According to PET-MAD-S 1.6 (machine-learned potential), β-silicon nitride (space group P6₃/m) has a conventional cell volume of 145.5 Å³ and a number of atoms in the cell of 14. According to DFT (PBEsol), MoPt2Cu (space group I4/mmm) has a volume of the conventional unit cell of 112.9 Å³, a number of formula units Z of 2 and a volume per atom of 14.11 Å³. According to DFT (PBEsol), tetragonal Al₂BP₃ (space group I4̄m2) has a unit cell volume (12 atoms) of 206.8 Å³. According to DFT (PBEsol), PdSi (space group Cmcm) has a unit cell volume (Z = 4) of 119.9 Å³. According to hybrid DFT (HSE06), orthorhombic As₃GaIn₃P (space group Amm2) has a conventional cell volume (16 atoms) of 421.8 Å³. At the revTPSS level, hexagonal Au₅Ti (space group P6̄2m) shows a conventional cell volume (Z = 1) of 100.2 Å³. According to r2SCAN+rVV10, trigonal S₆Sn₂Te (space group P3̄1m) has a cell volume (9 atoms) of 214.2 Å³. At the DFT (PBEsol) level, orthorhombic Mg₃O₇Ti₂ (space group Cmc2₁) shows a conventional cell volume (Z = 4) of 482.2 Å³. According to r2SCAN+D4, trigonal In₃N₂P (space group P3m1) has a cell volume V of 220.7 Å³, a number of formula units Z of 2 and a volume per atom of 18.39 Å³. At the PET-OMAD-S (machine-learned potential) level, monoclinic H₄S₂Sc₄SeTe (space group C2/m) shows a cell volume V of 324.8 Å³ and a number of atoms in the cell of 24. At the DFT (r2SCAN) level, tetragonal KLaO₆Sn₂ (space group P4/mmm) shows a unit cell volume of 133.8 Å³, a number of atoms in the cell of 10 and a volume per atom of 13.38 Å³. At the r2SCAN+D3(BJ) level, HfZrMoSe6 (space group R3) shows a unit cell volume (hexagonal axes) of 644.8 Å³ and a number of formula units Z of 3. According to r2SCAN+D4, monoclinic O₃Ra₄S (space group C2/m) has a volume of the unit cell (16 atoms) of 433.4 Å³ and a volume per atom of 27.09 Å³. According to DFT (r2SCAN), cubic FeTcTi₂ (space group Fm3̄m) has a unit-cell volume (16 atoms) of 223.0 Å³. At the B3LYP level, orthorhombic CuMg₂ (space group Fddd) shows a unit cell volume (48 atoms) of 886.6 Å³ and a volume per atom of 18.47 Å³. At the DFT (r2SCAN) level, trigonal As₂LaZn₂ (space group P3̄m1) shows a unit-cell volume of 110.0 Å³, a number of formula units Z of 1 and a volume per atom of 22.00 Å³. At the r2SCAN+rVV10 level, monoclinic Au₂GaInSe₂Te₂ (space group C2) shows a unit cell volume of 454.8 Å³, a number of formula units Z of 2 and a volume per atom of 28.43 Å³. At the DFT (r2SCAN) level, hexagonal LaNiSn (space group P6₃/mmc) (remark: doubtful: it relaxed to a cell whose proportions differ from the given one's by over 8%) shows a unit-cell volume of 146.7 Å³, a number of atoms in the cell of 6 and a volume per atom of 24.45 Å³. According to DFT (r2SCAN), rhombohedral B₂BaHfO₆ (space group R3̄) has a cell volume (hexagonal axes, Z = 3) of 390.6 Å³ and a volume per atom of 13.02 Å³. According to PET-OMat-S (machine-learned potential), SrGaAlSe4 (space group P4/nbm) has a volume of the conventional unit cell of 388.9 Å³ and a number of formula units Z of 2. At the DFT (PBEsol) level, In3AlSb4 (space group C2/m) shows a volume of the unit cell of 421.3 Å³ and a number of formula units Z of 2. At the HSE12s level, tetragonal Al₃MoNbTi₃ (space group P4mm) shows a volume of the unit cell of 128.8 Å³ and a number of atoms in the cell of 8. According to MS-PBEl, SrZn2AlGe (space group I4mm) has a unit cell volume of 206.6 Å³ and a number of atoms in the cell of 10. According to CHGNet 0.3.0 (machine-learned potential), cubic As₄Ga₃In (space group P4̄3m) has a unit-cell volume (8 atoms) of 203.1 Å³. According to HSE06+D3, hexagonal CoCu₂Se₃ (space group P6₃/mmc) has a volume of the conventional unit cell of 206.9 Å³ and a number of formula units Z of 2. According to DFT (r2SCAN), wurtzite gallium(III) nitride (space group P6₃mc) has a unit cell volume of 45.52 Å³ and a number of atoms in the cell of 4. According to B3LYP, BaCuSeF (space group P4/nmm) has a unit-cell volume of 174.2 Å³ and a number of atoms in the cell of 8. According to DFT (PBE), tetragonal AlGa₂P₃ (space group I4̄m2) has a cell volume of 254.2 Å³ and a number of formula units Z of 2. According to hybrid DFT (HSE06), monoclinic Ag₂Al₂Mg (space group C2/m) has a cell volume (Z = 2) of 177.4 Å³. At the DFT (PBEsol) level, cristobalite-like GeSe2 (space group I-42d) shows a cell volume V of 321.9 Å³, a number of formula units Z of 4 and a volume per atom of 26.83 Å³. According to vdW-DF2, KGaSnS4 (space group I-4) has a cell volume V (14 atoms) of 425.2 Å³. At the SevenNet-l3i5 (machine-learned potential) level, trigonal CrN₂Zr (space group P3̄m1) (remark: not the ground state) shows a unit cell volume (4 atoms) of 42.76 Å³.